First-principles data

(20-1)-oriented Yb2GeSe4 surface (P21/m), Yb-terminated, with 4 Se beneath; r2SCAN+rVV10; tensile surface stress averaged over directions -0.1 N/m